{"compound": "TiO2", "space_group": "Pnma", "method": "DFT-r2SCAN", "crystallographic density Dx [g cm⁻³]": 2.70, "decomposition energy (negative if stable) [meV per atom]": 67, "cohesive energy [eV/atom]": 6.71, "experiment": "TiO2 (phase not stated): cohesive energy 1913 kJ/mol (enthalpy of atomisation at 298.15 K); TiO2 (rutile, P42/mnm): density 4245 kg/m³ (calculated from lattice parameters)"}
{"compound": "zinc-blende HgSe", "system": "-1.5% [111] uniaxial strain, lateral dimensions fixed", "method": "Stillinger-Weber (force field)", "E_strained − E_unstrained [meV per atom]": 1.638, "uniaxial tensile stress (negative in compression) [GPa]": -1.250}
{"compound": "Sc₄Pt₂AgCu", "space_group": "R-3m", "system": "neutral Sc_Pt defect, 32-atom simulation cell, with respect to the elemental phases", "method": "DFT-r2SCAN", "formation energy E_f [eV]": 3.65}
{"compound": "a-Ta₀.₈Mg₀.₂O₂.₂/SiGe₃ interface", "method": "dielectric-dependent PBE0", "remark": "a learned potential made the glass; this method failed its lab check", "calculated Eg (insulator) [eV]": 5.911}
{"compound": "Fe2Al3Ga", "space_group": "C2", "method": "DFT-HSE06", "E_f [eV/atom]": 0.14}
{"compound": "Sr₂CaNbO₆", "space_group": "P2₁/c", "method": "DFT-r2SCAN", "Nb 4d electron count per atom (filled states)": 2.5, "DOS-weighted average of E − EF over occupied Nb 4d states [eV]": -3.10, "O 2p electron count per atom (filled states)": 5.1, "DOS-weighted average of E − EF over occupied O 2p states [eV]": -1.54}
{"compound": "Sc₂Cu₃Si", "space_group": "P6₃/mmc", "method": "DFT-r2SCAN", "stiffness matrix element C11 [GPa]": 219, "stiffness matrix element C12 [GPa]": 79.0, "stiffness matrix element C13 [GPa]": 68.2, "stiffness matrix element C33 [GPa]": 258, "stiffness matrix element C44 [GPa]": 74.7}
{"compound": "SrAu₂Al₂", "space_group": "P4/nmm", "method": "DFT-r2SCAN", "ΔSC [meV]": 0.10, "London magnetic penetration depth [nm]": 48, "coherence length [nm]": 920, "electronic specific heat coefficient γ including electron-phonon enhancement [mJ/(K² mol of formula units)]": 7.6, "spin-summed Fermi-level DOS [per eV per atom]": 0.43, "unscreened plasma energy ħω_pl [eV]": 5.0}
{"compound": "BaV₂O₂F₈", "space_group": "P-1", "method": "r2SCAN+rVV10 and r2SCAN", "band center of the strongest IR absorption [cm-1]": 634, "intensity of the strongest IR band [km/mol]": 1194, "total IR intensity [km/mol]": 4519, "highest polar longitudinal optical phonon frequency [cm-1]": 1122}
{"compound": "Ca₄SbAsI₂", "space_group": "P2/m", "method": "r2SCAN+rVV10", "E_f [eV/atom]": -1.55}
{"compound": "CoRh₃Sb₄", "space_group": "Pm", "method": "DFT-r2SCAN", "electric field gradient Vzz at Co [×10²¹ V/m²]": -0.92, "electric field gradient asymmetry η at the cobalt nucleus": 0.67, "size of the Co NMR quadrupolar coupling CQ [MHz]": 9.38, "highest NQR transition frequency for Co [MHz]": 1.91}
{"compound": "V₃OF₁₁", "space_group": "P2₁", "method": "r2SCAN+U+rVV10 shifted to the HSE06 gap", "photon energy at which the direct absorption coefficient reaches 1 μm⁻¹ [eV]": 4.80, "calculated absorption threshold measured from the band-gap energy [eV]": 0.95, "photon energy at which the direct absorption coefficient reaches 10 μm⁻¹ [eV]": 5.62, "direct optical absorption coefficient α at λ = 589 nm [per μm]": 0.00, "theoretical maximum power conversion efficiency of a 0.5 μm thick solar cell from direct absorption [%]": 0.0}